First-principles data

DFT-LDA run on LaGaAl in C2/m finished: volume of the conventional unit cell = 265.3 Å³, number of formula units Z = 4, volume per atom = 22.11 Å³